Cu$_4$InSn (space group F-43m) by r²SCAN => ρ 9.02 g/cm³, energy above the lowest-energy combination of other phases 54 meV per atom, atomization energy per atom 3.50 eV/atom, electronic DOS g(E$_F$) 0.22 per eV per atom